Computed values

formula	space group	case	theory	remark	result
TeSe3O9	No. 9	conduction electrons	r2SCAN + SOC	-	S at carrier concentration 1e+18 cm⁻³ and T = 900 K -727 μV K⁻¹; S at carrier concentration 1e+19 cm⁻³ and T = 900 K -529 μV K⁻¹; S at carrier concentration 1e+20 cm⁻³ and T = 900 K -330 μV K⁻¹; S at carrier concentration 1e+21 cm⁻³ and T = 900 K -131 μV K⁻¹
As2Se2S	No. 12	hole transport	HSE06 + SOC	-	S at carrier concentration 1e+18 cm⁻³ and T = 900 K 681 μV K⁻¹; S at carrier concentration 1e+19 cm⁻³ and T = 900 K 497 μV K⁻¹; S at carrier concentration 1e+20 cm⁻³ and T = 900 K 303 μV K⁻¹; S at carrier concentration 1e+21 cm⁻³ and T = 900 K 131 μV K⁻¹
beta-HfNBr	-	hole transport	HSE06 + SOC	-	S at carrier concentration 1e+18 cm⁻³ and T = 900 K 650 μV K⁻¹; S at carrier concentration 1e+19 cm⁻³ and T = 900 K 452 μV K⁻¹; S at carrier concentration 1e+20 cm⁻³ and T = 900 K 258 μV K⁻¹; S at carrier concentration 1e+21 cm⁻³ and T = 900 K 93 μV K⁻¹
SrYO(BO3)	Pnma	electrons	HSE06 + SOC	-	S at carrier concentration 1e+18 cm⁻³ and T = 900 K -570 μV K⁻¹; S at carrier concentration 1e+19 cm⁻³ and T = 900 K -373 μV K⁻¹; S at carrier concentration 1e+20 cm⁻³ and T = 900 K -190 μV K⁻¹; S at carrier concentration 1e+21 cm⁻³ and T = 900 K -78 μV K⁻¹
SnSO4	No. 2	conduction electrons	HSE06 + SOC	-	S at carrier concentration 1e+18 cm⁻³ and T = 900 K -686 μV K⁻¹; S at carrier concentration 1e+19 cm⁻³ and T = 900 K -488 μV K⁻¹; S at carrier concentration 1e+20 cm⁻³ and T = 900 K -295 μV K⁻¹; S at carrier concentration 1e+21 cm⁻³ and T = 900 K -132 μV K⁻¹
AgZnF3	R-3c	electrons	r2SCAN + SOC	-	S at carrier concentration 1e+18 cm⁻³ and T = 900 K -528 μV K⁻¹; S at carrier concentration 1e+19 cm⁻³ and T = 900 K -332 μV K⁻¹; S at carrier concentration 1e+20 cm⁻³ and T = 900 K -151 μV K⁻¹
Bi2Sn3Te2S4	R-3m	electrons	HSE06 + SOC	-	S at carrier concentration 1e+18 cm⁻³ and T = 900 K 4 μV K⁻¹; S at carrier concentration 1e+19 cm⁻³ and T = 900 K -40 μV K⁻¹; S at carrier concentration 1e+20 cm⁻³ and T = 900 K -127 μV K⁻¹
orthorhombic perovskite ZrPbO3	No. 55	conduction electrons	HSE06 + SOC	-	S at carrier concentration 1e+18 cm⁻³ and T = 900 K -557 μV K⁻¹; S at carrier concentration 1e+19 cm⁻³ and T = 900 K -362 μV K⁻¹; S at carrier concentration 1e+20 cm⁻³ and T = 900 K -188 μV K⁻¹; S at carrier concentration 1e+21 cm⁻³ and T = 900 K -67 μV K⁻¹
VZn2N3	No. 36	hole transport	r2SCAN + SOC	-	S at carrier concentration 1e+18 cm⁻³ and T = 900 K 740 μV K⁻¹; S at carrier concentration 1e+19 cm⁻³ and T = 900 K 543 μV K⁻¹; S at carrier concentration 1e+20 cm⁻³ and T = 900 K 347 μV K⁻¹; S at carrier concentration 1e+21 cm⁻³ and T = 900 K 164 μV K⁻¹
Ca2ScGaS5	Cmc21	electrons	r2SCAN + SOC	-	S at carrier concentration 1e+18 cm⁻³ and T = 900 K -608 μV K⁻¹; S at carrier concentration 1e+19 cm⁻³ and T = 900 K -410 μV K⁻¹; S at carrier concentration 1e+20 cm⁻³ and T = 900 K -218 μV K⁻¹; S at carrier concentration 1e+21 cm⁻³ and T = 900 K -66 μV K⁻¹
SnCaO3	No. 74	hole transport	r2SCAN + SOC	-	S at carrier concentration 1e+18 cm⁻³ and T = 900 K 849 μV K⁻¹; S at carrier concentration 1e+19 cm⁻³ and T = 900 K 651 μV K⁻¹; S at carrier concentration 1e+20 cm⁻³ and T = 900 K 453 μV K⁻¹; S at carrier concentration 1e+21 cm⁻³ and T = 900 K 261 μV K⁻¹
vacancy-ordered double perovskite Cs2TeBr6	No. 225	hole transport	r2SCAN + SOC	-	S at carrier concentration 1e+18 cm⁻³ and T = 900 K 755 μV K⁻¹; S at carrier concentration 1e+19 cm⁻³ and T = 900 K 557 μV K⁻¹; S at carrier concentration 1e+20 cm⁻³ and T = 900 K 357 μV K⁻¹; S at carrier concentration 1e+21 cm⁻³ and T = 900 K 151 μV K⁻¹
Ba2NBr	No. 166	hole transport	HSE06 + SOC	-	S at carrier concentration 1e+18 cm⁻³ and T = 900 K 817 μV K⁻¹; S at carrier concentration 1e+19 cm⁻³ and T = 900 K 619 μV K⁻¹; S at carrier concentration 1e+20 cm⁻³ and T = 900 K 421 μV K⁻¹; S at carrier concentration 1e+21 cm⁻³ and T = 900 K 225 μV K⁻¹
RuBr3	No. 59	conduction electrons	HSE06 + SOC	-	S at carrier concentration 1e+18 cm⁻³ and T = 900 K -536 μV K⁻¹; S at carrier concentration 1e+19 cm⁻³ and T = 900 K -527 μV K⁻¹; S at carrier concentration 1e+20 cm⁻³ and T = 900 K -334 μV K⁻¹; S at carrier concentration 1e+21 cm⁻³ and T = 900 K -136 μV K⁻¹
MoP4	No. 15	hole transport	HSE06 + SOC	-	S at carrier concentration 1e+18 cm⁻³ and T = 900 K -27 μV K⁻¹; S at carrier concentration 1e+19 cm⁻³ and T = 900 K -11 μV K⁻¹; S at carrier concentration 1e+20 cm⁻³ and T = 900 K 99 μV K⁻¹; S at carrier concentration 1e+21 cm⁻³ and T = 900 K 68 μV K⁻¹
VAg3SeS3	No. 160	hole transport	r2SCAN + SOC	The undoped crystal's own electrons and holes change the coefficient by 10 μV/K or more up to 10¹⁸ per cm³ at 600 K and up to 10¹⁹ at 900 K, and the second set's often at heavier doping and lower temperature too. Those values hang on the gap, and on giving electrons and holes the same relaxation time. r2SCAN usually makes a gap too narrow. HSE06 gives these bands a gap of 1.67 eV	S at carrier concentration 1e+18 cm⁻³ and T = 900 K 453 μV K⁻¹; S at carrier concentration 1e+19 cm⁻³ and T = 900 K 481 μV K⁻¹; S at carrier concentration 1e+20 cm⁻³ and T = 900 K 334 μV K⁻¹; S at carrier concentration 1e+21 cm⁻³ and T = 900 K 150 μV K⁻¹
Ag2BaSiTe2Se2	No. 5	conduction electrons	HSE06 + SOC	-	S at carrier concentration 1e+18 cm⁻³ and T = 900 K -518 μV K⁻¹; S at carrier concentration 1e+19 cm⁻³ and T = 900 K -336 μV K⁻¹; S at carrier concentration 1e+20 cm⁻³ and T = 900 K -161 μV K⁻¹; S at carrier concentration 1e+21 cm⁻³ and T = 900 K -82 μV K⁻¹
InBa2SbS5	No. 36	conduction electrons	HSE06 + SOC	-	S at carrier concentration 1e+18 cm⁻³ and T = 900 K -675 μV K⁻¹; S at carrier concentration 1e+19 cm⁻³ and T = 900 K -476 μV K⁻¹; S at carrier concentration 1e+20 cm⁻³ and T = 900 K -279 μV K⁻¹; S at carrier concentration 1e+21 cm⁻³ and T = 900 K -88 μV K⁻¹
PbSb2O6-type CaSb2O6	P-31m	holes	r2SCAN + SOC	-	S at carrier concentration 1e+18 cm⁻³ and T = 900 K 895 μV K⁻¹; S at carrier concentration 1e+19 cm⁻³ and T = 900 K 697 μV K⁻¹; S at carrier concentration 1e+20 cm⁻³ and T = 900 K 498 μV K⁻¹; S at carrier concentration 1e+21 cm⁻³ and T = 900 K 301 μV K⁻¹
PtSe	No. 131	conduction electrons	HSE06 + SOC	-	S at carrier concentration 1e+18 cm⁻³ and T = 900 K -571 μV K⁻¹; S at carrier concentration 1e+19 cm⁻³ and T = 900 K -438 μV K⁻¹; S at carrier concentration 1e+20 cm⁻³ and T = 900 K -252 μV K⁻¹; S at carrier concentration 1e+21 cm⁻³ and T = 900 K -110 μV K⁻¹
HP2-SiS2	No. 14	conduction electrons	r2SCAN + SOC	-	S at carrier concentration 1e+18 cm⁻³ and T = 900 K -656 μV K⁻¹; S at carrier concentration 1e+19 cm⁻³ and T = 900 K -458 μV K⁻¹; S at carrier concentration 1e+20 cm⁻³ and T = 900 K -262 μV K⁻¹; S at carrier concentration 1e+21 cm⁻³ and T = 900 K -86 μV K⁻¹
α-SrGeP2O8	-	hole transport	HSE06 + SOC	-	S at carrier concentration 1e+18 cm⁻³ and T = 900 K 773 μV K⁻¹; S at carrier concentration 1e+19 cm⁻³ and T = 900 K 575 μV K⁻¹; S at carrier concentration 1e+20 cm⁻³ and T = 900 K 378 μV K⁻¹; S at carrier concentration 1e+21 cm⁻³ and T = 900 K 186 μV K⁻¹
InMg2BiO6	No. 146	conduction electrons	HSE06 + SOC	-	S at carrier concentration 1e+18 cm⁻³ and T = 900 K -506 μV K⁻¹; S at carrier concentration 1e+19 cm⁻³ and T = 900 K -310 μV K⁻¹; S at carrier concentration 1e+20 cm⁻³ and T = 900 K -136 μV K⁻¹
SmCsO2	No. 194	hole transport	HSE06	-	S at carrier concentration 1e+18 cm⁻³ and T = 900 K 887 μV K⁻¹; S at carrier concentration 1e+19 cm⁻³ and T = 900 K 689 μV K⁻¹; S at carrier concentration 1e+20 cm⁻³ and T = 900 K 491 μV K⁻¹; S at carrier concentration 1e+21 cm⁻³ and T = 900 K 299 μV K⁻¹
RbLiS	P4/nmm	holes	HSE06 + SOC	-	S at carrier concentration 1e+18 cm⁻³ and T = 900 K 812 μV K⁻¹; S at carrier concentration 1e+19 cm⁻³ and T = 900 K 614 μV K⁻¹; S at carrier concentration 1e+20 cm⁻³ and T = 900 K 418 μV K⁻¹; S at carrier concentration 1e+21 cm⁻³ and T = 900 K 231 μV K⁻¹
In2Ca2S5	No. 164	hole transport	HSE06 + SOC	-	S at carrier concentration 1e+18 cm⁻³ and T = 900 K 672 μV K⁻¹; S at carrier concentration 1e+19 cm⁻³ and T = 900 K 474 μV K⁻¹; S at carrier concentration 1e+20 cm⁻³ and T = 900 K 278 μV K⁻¹; S at carrier concentration 1e+21 cm⁻³ and T = 900 K 94 μV K⁻¹
SiOF2	Pnna	holes	HSE06 + SOC	The holes are so heavy that they may hop rather than move in bands, which the calculation assumes	S at carrier concentration 1e+18 cm⁻³ and T = 900 K 878 μV K⁻¹; S at carrier concentration 1e+19 cm⁻³ and T = 900 K 680 μV K⁻¹; S at carrier concentration 1e+20 cm⁻³ and T = 900 K 481 μV K⁻¹; S at carrier concentration 1e+21 cm⁻³ and T = 900 K 282 μV K⁻¹
ilmenite TiCdO3	-	conduction electrons	HSE06 + SOC	-	S at carrier concentration 1e+18 cm⁻³ and T = 900 K -802 μV K⁻¹; S at carrier concentration 1e+19 cm⁻³ and T = 900 K -604 μV K⁻¹; S at carrier concentration 1e+20 cm⁻³ and T = 900 K -405 μV K⁻¹; S at carrier concentration 1e+21 cm⁻³ and T = 900 K -205 μV K⁻¹
C2H8Li2N10O3	No. 2	conduction electrons	HSE06 + SOC	The electrons are so heavy that they may hop rather than move in bands, which the calculation assumes	S at carrier concentration 1e+18 cm⁻³ and T = 900 K -739 μV K⁻¹; S at carrier concentration 1e+19 cm⁻³ and T = 900 K -540 μV K⁻¹; S at carrier concentration 1e+20 cm⁻³ and T = 900 K -341 μV K⁻¹; S at carrier concentration 1e+21 cm⁻³ and T = 900 K -137 μV K⁻¹
In2MgTe2Se2	No. 5	conduction electrons	r2SCAN + SOC	-	S at carrier concentration 1e+18 cm⁻³ and T = 900 K -458 μV K⁻¹; S at carrier concentration 1e+19 cm⁻³ and T = 900 K -270 μV K⁻¹; S at carrier concentration 1e+20 cm⁻³ and T = 900 K -143 μV K⁻¹
Bi2Se3O10	No. 15	conduction electrons	HSE06 + SOC	-	S at carrier concentration 1e+18 cm⁻³ and T = 900 K -787 μV K⁻¹; S at carrier concentration 1e+19 cm⁻³ and T = 900 K -588 μV K⁻¹; S at carrier concentration 1e+20 cm⁻³ and T = 900 K -390 μV K⁻¹; S at carrier concentration 1e+21 cm⁻³ and T = 900 K -199 μV K⁻¹
AlGaP2	No. 115	hole transport	r2SCAN + SOC	-	S at carrier concentration 1e+18 cm⁻³ and T = 900 K 711 μV K⁻¹; S at carrier concentration 1e+19 cm⁻³ and T = 900 K 513 μV K⁻¹; S at carrier concentration 1e+20 cm⁻³ and T = 900 K 317 μV K⁻¹; S at carrier concentration 1e+21 cm⁻³ and T = 900 K 137 μV K⁻¹